DFT results

[GGA-PBEsol] Y4InSnC2 (P-6m2): density of states within about 0.4 eV of the Fermi level = 0.582 states/eV per atom
[GGA-PBEsol] monoclinic KNaNbCl2Br4 (Cm, No. 8), 1/1 superlattice: density of states within about 0.4 eV of the Fermi level = 0.768 states/eV per atom
[rVV10] trigonal TiPt4Se8Te2 (P3m1, No. 156), neutral antisite tellurium on the platinum sublattice (site 3 of 4), 45-atom simulation cell (remark: doubtful: the average over energy may be far from the value at the Fermi level itself, and can even change the other way): density of states within about 0.4 eV of the Fermi level = 0.440 states/eV per atom
[r²SCAN] hexagonal Nb4NiInC2 (P-6m2, No. 187), substitutional iron on the nickel site, 1 in every 4 substituted: density of states within about 0.4 eV of the Fermi level = 0.489 states/eV per atom, spin polarisation near the Fermi level = -3.93 %, largest spin moment on one atom = 2.508 μB
[r²SCAN+rVV10] tetragonal Ta3Sn (P4/mmm, No. 123), substitutional arsenic on the tin site, 1 in every 8 substituted: density of states within about 0.4 eV of the Fermi level = 0.644 states/eV per atom
[vdW-DF-cx] tetragonal BaLaTi2O5 (P4/mmm, No. 123): density of states within about 0.4 eV of the Fermi level = 0.364 states/eV per atom
[r²SCAN+D3(BJ)] orthorhombic ordered Ta0.75Nb0.25Se2 (Imm2, No. 44): density of states within about 0.4 eV of the Fermi level = 0.620 states/eV per atom, energy of mixing from TaSe2 and NbSe2 in the P63/mmc structure = -2.543 meV/atom
[DFT-LDA] trigonal ditantalum nitride (P-31m, No. 162), substitutional boron on the nitrogen site (site 2 of 2), 1 in every 9 substituted: density of states within about 0.4 eV of the Fermi level = 0.324 states/eV per atom